Calculated properties

compound & space group & method & average distance from the P site to its 6 nearest neighbors [Å] \\
\hline
In6SbPTe4 & C2/m, no. 12 & PBEsol & 2.784 \\